Computed values

## zircon-type LuVO4 (I41/amd), -1% uniaxial strain along [110]
HSE06+BSE results
remark: doubtful
binding energy of the first direct exciton: 1.028 eV
BSE refractive index at 589 nm: 2.199

## Y₄IrGa₃ (#25)
r²SCAN results
n(Y 4d) per atom summed over filled states: 1.9
occupied Y 4d band centre relative to EF: -1.85 eV
n(Ir 5d) per atom summed over filled states: 8.1
occupied Ir 5d band centre relative to EF: -2.59 eV
n(Ga 4s) per atom summed over filled states: 1.1
occupied Ga 4s band centre relative to EF: -6.44 eV

## ilmenite TiSnO₃, (0001) face, Sn-terminated, with 3 O beneath, from the bulk band edges
HSE06 results
valence band maximum below the vacuum level: 4.81 eV

## Y₂Cr₂O₇ (#88)
r2SCAN+U results
average second-order on-site IFC of Y atoms: 212 N/m
average second-order on-site IFC of Cr atoms: 325 N/m
average second-order on-site IFC of O atoms: 200 N/m

## Cd2ScNbO6 (P21/c)
r²SCAN results
n(Cd 4d) per atom summed over filled states: 10
occupied Cd 4d band center relative to the valence band maximum: -6.33 eV
n(Sc 3d) per atom summed over filled states: 1.2
occupied Sc 3d band center relative to the valence band maximum: -2.58 eV
n(Nb 4d) per atom summed over filled states: 2.5
occupied Nb 4d band center relative to the valence band maximum: -3.52 eV

## BiCu2O4 (I41/a), (211) surface, ending in O over BiO and, on the other side, ending in Cu over O
r²SCAN results
surface energy γ̄ (mean of top and bottom surfaces): 0.83 J m-2
isotropic part of the mean tensile surface stress: 1.9 N/m

## LaZr₄Zn₅ (#123)
r²SCAN results
mean imaginary part of the interband dielectric function from 800 to 2500 nm: 33

## TaZrInAl (#99)
PET-OMAD-S (machine-learned potential) results
isotropic shear modulus μ (Hill approximation): 53.15 GPa
Hill-averaged Young's modulus: 139.6 GPa
second-order elastic constant C11: 220.5 GPa
second-order elastic constant C12: 54.51 GPa
second-order elastic constant C13: 100.3 GPa
second-order elastic constant C33: 168.9 GPa

## Li2Ag2MgF6 (C2/m)
r²SCAN results
hole effective mass along a direction 5° from [101]: 1.9 mₑ
effective hole mass parallel to b: 14 mₑ

## P2/c NiWO4(010) on R-3 MnTiO3(0001)
r2SCAN+rVV10 with HSE06 band edges results
ΔEv (film relative to the substrate): -1.46 eV
ΔEc (film relative to the substrate): -0.93 eV

## Y2Pd3CuSi4 (P-4m2)
r²SCAN results
unscreened free-carrier plasma energy ħω_p: 5.37 eV
minimum unscreened plasma energy over polarizations: 4.50 eV
first (lowest) plasmon energy: 16.67 eV
negative of the ratio of the real to the imaginary part of the permittivity at 633 nm: 0.18
solar absorptivity of the opaque material: 41 %
luminous transmittance of a 10 nm thick film: 36 %

## Bi₄(P₂Se₆)₃ (#2), I dopant on a Se site, Wyckoff site 2i, x = 0.39, y = 0.83, z = 0.93
DD-RSH-CAM results
(+1/-1) level relative to the valence band maximum: 1.54 eV
(+1/-1) level's depth below the conduction band minimum: 0.61 eV

## NaPd₄Cd₈ (#139)
r²SCAN results
atomic volume: 19.7 Å^3/atom

## δ′-SrSiO₃, at a temperature of 300 K
r²SCAN results
heat-carrier mean free path (median): 23 nm
median phonon group velocity (heat-carrying modes): 3.0 km/s
median lifetime of the phonons responsible for heat conduction: 6.6 ps

## Ba2AgReO6 (Fm-3m)
r²SCAN results
magnetization M: 0.00 μB/atom

## Zr4InSnC2 (P-6m2)
r²SCAN results
bulk modulus K: 132 GPa

## YCuTeS (#14), N dopant on a S site
r2SCAN with HSE06 band edges results
(0/-1) level relative to the valence band maximum: 0.01 eV
(0/-1) level's depth below the conduction band minimum: 1.12 eV

## BaAg₂S₂ (#141)
SCAN results
calculated band gap: 2.40 eV

## AuScSnS₃ (#63)
r²SCAN results
b-axis electron effective mass: 0.32 mₑ
effective electron mass in the a direction: 0.42 mₑ
conduction-band effective mass along c: 0.58 mₑ

## Au₈GeSb₂ (#12)
r²SCAN results
asymmetry parameter η of the Ge EFG tensor: 0.99
Ge quadrupolar coupling constant CQ (absolute value): 8.62 MHz
highest-frequency Ge NQR line: 1.32 MHz
EFG Vzz (Sb): 3.38 ×10²¹ V/m²
asymmetry parameter η of the Sb EFG tensor: 0.66

## PdCl₄ (#15)
r2SCAN+rVV10 results
ΔE_hull: 16 meV atom⁻¹
cohesive energy per atom: 2.49 eV per atom
ρ: 3.58 g/cm^3

## Li₂AlIrO₄ (#10), -1% isotropic strain within the (100) plane
r²SCAN results
atomic volume: 8.8 Å^3/atom

## Hf2Ti2SnS10 (C2/m), sheet, 2 layers
rVV10 results
surface electron affinity χ: 5.84 eV

## Pm-3m SrTiO3(100) on I-4 Hg2GeSe4(001)
r2SCAN+rVV10 results
work of separation W_sep: 0.632 J m-2
closest atomic contact across the interface: 2.24 angstrom
interface dipole potential step ΔV: 0.248 eV